formula & symmetry & functional & remark & polycrystalline shear wave velocity [km s⁻¹] & Debye temperature derived from elastic moduli [K] \\
\hline
CsI5Rb4 & Immm & DFT-PBEsol & - & 1.173 & 105.7 \\
Li3PSe4 & Pmn21 & DFT (r2SCAN) & - & 1.855 & 216.8 \\
Co3Ni3PdPt & Fmmm & EAM (force field) & - & 2.302 & 338.0 \\
Ta10PdPt & C2/m & DFT-PBEsol & - & 2.068 & 268.9 \\
Mn8NbNi3 & P3m1 & DFT (r2SCAN) & doubtful & 2.196 & 307.6 \\
AsBi2PSc4 & P2/m & hybrid DFT (HSE06) & - & 2.716 & 316.1 \\